First-principles data

[r2SCAN] V2W (space group Fd-3m) (remark: metallic, and in good metals electrons carry most of the heat): K/G = 2.46, longitudinal speed of sound = 5.84 km/s, vt = 3.00 km/s, Debye sound velocity vD = 3.36 km/s, TD = 414 K, minimum lattice thermal conductivity = 1.1 W/m-K
[HSE06] SbAs₃Se₆ (space group P2₁/m, No. 11), Sn at the Sb position (Sn(Sb)) (remark: further charges may be stable): trap level Et − Ev (+/-) = 0.06 eV, trap depth Ec − Et (+/-) = 0.88 eV
[r2SCAN] LiRuF6 (space group P312), neutral He interstitial, 24-atom cell: computed largest gap near EF = 1.819 eV, computed HOMO-LUMO energy gap ΔEHL = 1.819 eV
[r2SCAN] Ru5AuGa6 (space group Immm): ε1 at 633 nm = 5.7, imaginary part of the dielectric constant at a wavelength of 633 nm = 15
[r2SCAN] SrCu₂GeSe₄ (space group Ama2, No. 40): mean Sr on-site force constant = 52 N/m, mean Cu on-site force constant = 59 N/m, mean Ge on-site force constant = 201 N/m, mean Se on-site force constant = 117 N/m
[r2SCAN] Nd₂AuP₂O (space group C2/m, No. 12): solar absorptance of an opaque sample = 63 %, visible light transmission (VLT) through a 10 nm film = 39 %, spectral width of the hyperbolic regime = 0.00 eV, mean imaginary dielectric constant ε₂ due to interband transitions at wavelengths of 800 to 2500 nm = 5.8
[r2SCAN] Sr2CuUS5 (space group Cmc21): cell volume per atom = 23.6 Å3/atom
[PBE0] monoclinic ZrO₂ (space group P2₁/c, No. 14), Ga–La defect pair (Ga(Zr)–La(Zr)) (remark: the host may rearrange around Ga_Zr–La_Zr(0)): pair binding energy for (Ga(Zr)–La(Zr))[0] from Ga(Zr)[0] + La(Zr)[0] (> 0 is attractive) = 1.99 eV
[r2SCAN] Ti₂Cr₄Zn₃C₃ (space group C2/c, No. 15): PDOS(EF) of titanium 3d orbitals per eV per atom of Ti = 0.33, PDOS(EF) of chromium 3d orbitals per eV per atom of Cr = 0.48, PDOS(EF) of zinc 3d orbitals per eV per atom of Zn = 0.011, PDOS(EF) of carbon 2p orbitals per eV per atom of C = 0.067
[r²SCAN+U] Mg2Mo3O8 (space group P63mc), at 300 K: phonon frequency below which 50% of the heat is carried = 84 cm^-1, phonon frequency below which 90% of the heat is carried = 156 cm^-1
[PET-OMat-S (machine-learned potential)] SrMg₆Zn₄ (space group P6̄m2, No. 187), Al at the Mg position (Al(Mg)) (12-fold site), 1 in every 18 substituted: substitution energy E_sub = -0.01 eV
[r²SCAN+SOC] ZnScRhO₄ (space group Imma, No. 74), n-type carriers: Seebeck coefficient α for a doping density of 1e+18/cm³ at 600 K = -529 uV/K, Seebeck coefficient α for a doping density of 1e+19/cm³ at 600 K = -334 uV/K, Seebeck coefficient α for a doping density of 1e+20/cm³ at 600 K = -161 uV/K, Seebeck coefficient α for a doping density of 1e+21/cm³ at 600 K = -98 uV/K
[r2SCAN] RhAsS (space group Pca2₁, No. 29), at T = 300 K: phonon thermal conductivity (κph) = 28 W/m-K, isotopically pure lattice thermal conductivity = 28 W/m-K, lattice thermal conductivity of a polycrystal with 100 nm grains = 13 W/m-K, lattice contribution to the thermal diffusivity = 13 mm²/s, CV = 2.23 MJ/(m³ K), heat-capacity-weighted anharmonic linewidth-to-frequency ratio in percent = 0.25
[r²SCAN+rVV10] Sr₂Pt₂Bi₃ (space group C2/m, No. 12): spectral width of the hyperbolic regime = 0.00 eV, mean imaginary dielectric constant ε₂ due to interband transitions at wavelengths of 800 to 2500 nm = 34
[r²SCAN+rVV10] SiO₂(101) [I4̄2d] on a rhombohedral Fe₂O₃(0001) substrate: work per unit area to separate the interface into two free surfaces = 1.05 J/m2, smallest cross-interface atomic separation = 1.61 Å, interface dipole barrier = 3.02 eV
[r2SCAN] FeNiB2 (space group Amm2): mean Bader effective charge QB of Fe = 0.56 e, mean Bader effective charge QB of Ni = 0.20 e, mean Bader effective charge QB of B = -0.38 e
[r2SCAN] Sc₂TiTe₄ (space group Cmmm, No. 65): lowest Γ-point phonon frequency excluding acoustic modes (imaginary reported as negative) = 39.29 cm^-1
[r2SCAN] LaPtZnAl₂ (space group I4mm, No. 107): cell volume per atom = 19.8 Å3/atom
[LDA] ZrVS₂Se₂ (space group P6̄m2, No. 187): total magnetic moment per atom = 0.10 μ_B/atom
[PBEsol on HSE06 bands+SOC] ZrMo2O8 (space group C2/m), electrons: phonon cutoff energy = 124 meV
[HSE06+SOC] Ba₃SrS₄ (space group Cmmm, No. 65), p-type carriers: Seebeck coefficient α for a doping density of 1e+18/cm³ at 900 K = 785 uV/K, Seebeck coefficient α for a doping density of 1e+19/cm³ at 900 K = 587 uV/K, Seebeck coefficient α for a doping density of 1e+20/cm³ at 900 K = 391 uV/K, Seebeck coefficient α for a doping density of 1e+21/cm³ at 900 K = 206 uV/K
[r2SCAN] EuBi3V4O16 (space group P-4m2): Eu spin moment magnitude (with SOC) = 5.92 μB, net spin moment with SOC = 5.97 μB per formula unit
[r2SCAN] CaIrIn₄ (space group Cmcm, No. 63), recoil-free γ-ray resonance absorption by iridium-193: isomer shift at Ir nuclei with respect to a metallic Ir absorber = -0.04 mm/s
[HSE06+SOC] ZrSiO₄ (space group I4₁/amd, No. 141), p-type carriers: maximum S²σ/τ at room temperature = 11 ×10¹⁰ W/(m K² s), maximum S²σ/τ at 600 K = 40 ×10¹⁰ W/(m K² s), maximum S²σ/τ at 900 K = 63 ×10¹⁰ W/(m K² s)